Simulation summary

We ran r²SCAN on Pd₃Ge in Pnma, orthorhombic and found that its volume-normalized absorption cross section of a small nanosphere in water (400–700 nm) is 17 μm²/μm³ and its volume-normalized absorption cross section of a small nanosphere in water (700–1350 nm) is 4.4 μm²/μm³.
When ordered ScZn₀.₇₅Mg₀.₂₅ in R-3m, rhombohedral is calculated with GGA-PBEsol, the electronic DOS in a window of about ±0.2 eV centered on the Fermi energy is 0.974 states/eV per atom, the modulus of rigidity (Hill average) is 41.41 GPa, the polycrystalline Young's modulus (Hill) is 104.6 GPa, the C11 is 144.9 GPa, the C12 is 46.75 GPa and the C13 is 28.38 GPa.
We ran HSE on CuAl₂Cl₈ in P2₁/c, monoclinic and found that its computed Eg is 2.87 eV.
When GeHfO₃ in R3m, rhombohedral is calculated with GGA-PBEsol, the minimum optical phonon frequency ω_min at the Γ point (imaginary modes negative) is 160.8 cm-1, the average electronic part of the relative permittivity is 4.927, the orientationally averaged refractive index in the long-wavelength limit is 2.220 and the refractive index difference ne − no is -0.089.
We ran HSE on KFeF₆ in R-3, rhombohedral and found that its largest single-site spin moment (m_max) is 2.756 Bohr magnetons.
When La₂RhPt₃P₄ in P-4m2, tetragonal is calculated with r²SCAN, the density of electronic states at εF is 0.34 per eV per atom.
We ran r2SCAN+rVV10 shifted to the HSE06 gap on K₂Sm₂NpSe₆ in C2/m, monoclinic and found that its static refractive index n(0) is 2.26, its high-frequency dielectric constant is 5.11, its n at 589 nm is 2.42, its long-wavelength Δn is 0.204, its birefringence at 589 nm is 0.288 and its lowest photon energy with direct absorption coefficient α_dir ≥ 1 μm⁻¹ is 2.65 eV.
We ran r²SCAN on Ca₂MgPt₃ in R-3m, rhombohedral and found that its density of electronic states at εF is 0.35 per eV per atom.
When a (0001)-oriented surface of Fe₆Co in R-3m, rhombohedral is calculated with r²SCAN, the surface energy σ is 2.76 J/m^2.
We ran r2SCAN with HSE06 band edges on interstitial As in SbO(AsO4) in P212121 (in the growth that favours it most) (remark: further charges may be stable) and found that its charge-state +3 formation energy (EF at the VB maximum) is -4.34 eV, its charge-state +2 formation energy (EF at the VB maximum) is -1.95 eV and its charge-state +1 formation energy (EF at the VB maximum) is -0.28 eV.
We ran r2SCAN+U on Ca2TaWO6 in R3 and found that its E_hull is 92 meV/atom and its density is 7.20 g/cm^3.
We ran r²SCAN on LiGe in I4₁/amd, tetragonal and found that its worst-axis resistivity scaling figure of merit ρ0 × λ is 21.3 ×10⁻¹⁶ Ω m².
We ran HSE on Heusler FeCo₂Sn in Fm-3m, cubic (remark: without LO-TO splitting) and found that its ω_max(Γ) is 226 cm-1.
When Hf₄GaSnN₂ in P-6m2, hexagonal is calculated with r²SCAN, the computed Eg is 0.00 eV.
We ran r2SCAN+rVV10 with HSE06 band edges on Bi(Se) in alpha-Bi₂Se₃ (6c (0, 0, 0.21)) and found that its number of unpaired spins in charge state 0 is 1 and its number of unpaired spins in charge state -1 is 0.00.
When C15H9BrClF4IO3 in P-1 is calculated with r2SCAN+rVV10, the mean atomic volume is 12.2 Å3/atom.
We ran r2SCAN shifted to the HSE06 gap on LiCa₂AtO₆ in R-3, rhombohedral and found that its static refractive index n(0) is 1.97, its high-frequency dielectric constant is 3.90, its n at 589 nm is 2.04, its long-wavelength Δn is 0.020, its birefringence at 589 nm is 0.036 and its Abbe value is 17.
When C₁₀H₁₂AgF₄N₂NbO₃ in Cmme, orthorhombic is calculated with r2SCAN+rVV10, the electric field gradient Vzz at Ag is -23.5 ×10²¹ V/m², the electric field gradient asymmetry η at the silver nucleus is 0.05, the electric field gradient Vzz at Nb is -10.4 ×10²¹ V/m², the electric field gradient asymmetry η at the niobium nucleus is 0.36, the absolute value of eQV_zz/h at the niobium nucleus is 80.1 MHz and the position of the highest-frequency peak in the niobium NQR spectrum is 13.2 MHz.
We ran r²SCAN on SrIrPtSn2 in P4/nmm and found that its density is 10.3 g/cm^3.
When SrC6 in R-3m is calculated with r²SCAN, the mean atomic volume is 11.4 Å3/atom.
When a (100)-oriented surface of Sc₂AuZn in P4/mmm, tetragonal (top layer ScAu, then ScZn) is calculated with r²SCAN, the workfunction is 3.85 eV.
When Ba₄SbCl₅ in Immm, orthorhombic is calculated with GGA-PBEsol (remark: doubtful), the static k value is 9.8.
We ran r2SCAN+rVV10 on CsK₂In₃Br₆ in C2/m, monoclinic and found that its conduction-band effective mass 17° off the bc-plane normal is 0.46 mₑ, its electron effective mass at 17° from the c axis is 0.61 mₑ and its effective mass of electrons along the crystallographic b axis is 0.98 mₑ.
We ran HSE on electrons in Bi₁₄O₁₆(SeO₄)₅ in C2, monoclinic and found that its thermoelectric power (TEP) at 900 K with doping of 1e+18 per cubic centimetre is -613 μV/K, its thermoelectric power (TEP) at 900 K with doping of 1e+19 per cubic centimetre is -415 μV/K, its thermoelectric power (TEP) at 900 K with doping of 1e+20 per cubic centimetre is -221 μV/K and its thermoelectric power (TEP) at 900 K with doping of 1e+21 per cubic centimetre is -53 μV/K.